First-principles data

GGA-PBEsol run on AgAl4Y [Immm, orthorhombic] finished: lowest optical-branch frequency at the BZ center (negative for an imaginary mode) = -51.91 cm⁻¹